Calculated properties

Crystal & Symmetry & Theory & Result \\
\hline
monoclinic LaCI & C2/m, monoclinic & r2SCAN+rVV10 & volume of the unit cell 339.4 Å³; number of atoms in the cell 12; volume per atom 28.28 Å³ \\
monoclinic K$_2$TiHF$_7$ & P2$_1$/m, monoclinic & r²SCAN & unit cell volume (22 atoms) 319.2 Å³; volume per atom 14.51 Å³ \\